Computed values

At the r2SCAN+rVV10 level, the (001) surface of Ba5Bi3O [I4/mcm] (ending in 1.5 Ba (out of 2 Ba) over BiO) shows a work function Φ of 2.34 eV.